| crystal | symmetry | functional | effective longitudinal optical phonon frequency [meV] |
|---|---|---|---|
| Hg2WO4 | C2/c | DFT-r2SCAN | 40 |
| magnesium indium vanadium nitride (Mg₂InVN₄) | Pmn2₁ | DFT-r2SCAN | 79 |
| GeSi₂O₆ | C2/c | DFT-r2SCAN | 87 |
| SrCaMgAsP | Cmc2₁ | r2SCAN+rVV10 and r2SCAN | 31 |
| stannite-type copper zinc germanium sulfide | - | DFT-r2SCAN | 37 |
| zinc gallium aluminum selenide (ZnGaAlSe₄) | I4̄ | DFT-r2SCAN | 33 |